## Cs3Au4 (Immm)
r²SCAN results
volume of the conventional unit cell: 518.0 Å³
number of formula units Z: 2

## LaRhS3 (Pnma)
r²SCAN results
volume of the conventional unit cell: 391.8 Å³
number of atoms in the cell: 20

## PdTe2 (P-3m1)
GGA-PBEsol results
volume of the conventional unit cell (Z = 1): 71.67 Å³

## In3GaP4 (Amm2)
GGA-PBEsol results
volume of the conventional unit cell: 384.3 Å³
number of formula units Z: 2

## ReRu3Co2 (Amm2)
SevenNet-l3i5 (machine-learned potential) results
volume of the conventional unit cell (12 atoms): 159.1 Å³

## Ca5In2As6 (Pbam)
r2SCAN+rVV10 results
volume of the conventional unit cell: 650.5 Å³
number of atoms in the cell: 26
volume per atom: 25.02 Å³

## molybdenum dioxide (P-3m1)
r2SCAN+D3(BJ) results
volume of the conventional unit cell: 34.56 Å³
number of formula units Z: 1

## CsHg2F6 (Fm-3m)
r²SCAN results
volume of the conventional unit cell: 695.9 Å³
number of formula units Z: 4
volume per atom: 19.33 Å³

## Cs4NBr (P-43m)
revPBE results
volume of the conventional unit cell (Z = 1): 423.4 Å³

## Ca3Sc4Al5 (P4/mmm)
r²SCAN results
volume of the conventional unit cell: 281.9 Å³
number of atoms in the cell: 12

## VCo3Al2 (P4/mmm)
r²SCAN results
volume of the conventional unit cell (Z = 1): 69.76 Å³

## CdZn7O8 (P3m1)
MACE-MPA-0 (machine-learned potential) results
volume of the conventional unit cell: 206.8 Å³
number of atoms in the cell: 16

## MgYZr2C (P4/mmm)
MS-B86bl results
volume of the conventional unit cell: 105.7 Å³
number of atoms in the cell: 5

## La2Rh5As2 (P4/mmm)
r²SCAN results
volume of the conventional unit cell (9 atoms): 165.2 Å³

## CrBr2 (P-3m1)
PBE+D3(BJ) results
volume of the conventional unit cell (3 atoms): 74.10 Å³

## WMoCo (Imm2)
GGA-PBEsol results
volume of the conventional unit cell (Z = 2): 83.19 Å³